Lu<sub>2</sub>Se<sub>3</sub> (#167) was studied in GGA-PBEsol, where its lowest optical phonon at the zone centre (negative if imaginary) equals 51.17 cm⁻¹, its mean lattice thermal conductivity at 300 K equals 2.786 W/(m K), its lattice thermal conductivity across the c axis at 300 K equals 2.440 W/(m K), its lattice thermal conductivity along the c axis at 300 K equals 3.480 W/(m K) and its mean lattice thermal conductivity at 300 K with a single isotope of each element equals 2.801 W/(m K).

ZrNi<sub>2</sub>Ga<sub>2</sub> (#129) was studied in r²SCAN, where its states at the Fermi level equals 0.59 per eV per atom.

ZrSe<sub>2</sub>Br<sub>2</sub> (#12) was studied in r²SCAN+rVV10, where its energy above hull equals 0.0 meV/atom, its cohesive energy equals 4.17 eV/atom and its density equals 4.94 g/cm³.

Within PET-MAD-S 1.6 (machine-learned potential), MgRhGa (#189) is found to have a volume of 16.1 Å³ per atom.

Rb<sub>2</sub>PdPu<sub>3</sub>O<sub>12</sub> (#12) was studied in HSE06, where its calculated least direct gap equals 0.84 eV.

A slab model of the (001) surface of CrIr<sub>2</sub> (t<sub>film</sub> ≈ 8 Å, surface ∥ parent {0001}_hex) was studied in PBEsol+DMFT, where its calculated band gap equals 0.00 eV.

Im-3m W(110) on P-6m2 InSe(0001) was studied in r²SCAN+rVV10, where its shortest distance across equals 2.50 Å and its interface dipole equals -0.351 eV.

Hole-type charge carriers in ordered Hg<sub>0.5</sub>Zn<sub>0.5</sub>S (#31) was studied in HSE06 + SOC, where its highest power factor over relaxation time (with a coefficient of at least 100 microvolt per K, 600 K) equals 19 ×10¹⁰ W/(m K² s).